Calculated properties

K₈P₂Po (No. 71)
functional: r2SCAN+rVV10
electron density-of-states effective mass: 0.21 m_0
effective density of states at the conduction band edge at 300 K: 2.4e+18 per cm³
energy offset of the second conduction band from the first: 1.15 eV
hole effective mass: 5.4 m_0
mdh*: 14 m_0
effective density of states in the valence band at 300 K: 1.4e+21 per cm³